When HfNb2Mn (space group Immm) is calculated with r2SCAN, the ρλ along the worst axis is 14.0 ×10⁻¹⁶ Ω m². When Ta2NiTeSe4 (space group Cmcm) is calculated with r2SCAN+rVV10, the ρλ along the worst axis is 350 ×10⁻¹⁶ Ω m². When Au8GeSb2 (space group C2/m) is calculated with r2SCAN, the ρλ along the worst axis is 21.0 ×10⁻¹⁶ Ω m². When Ag4Zn2Ga5 (space group C2/m) is calculated with r2SCAN, the ρλ along the worst axis is 13.5 ×10⁻¹⁶ Ω m². When CaScFe2Si2C (space group Cm) is calculated with r2SCAN, the ρλ along the worst axis is 72.3 ×10⁻¹⁶ Ω m² and the spin polarization of the current is -16 %. When Ba2Pd5Bi3 (space group Ibam) is calculated with r2SCAN+rVV10, the ρλ along the worst axis is 44.3 ×10⁻¹⁶ Ω m².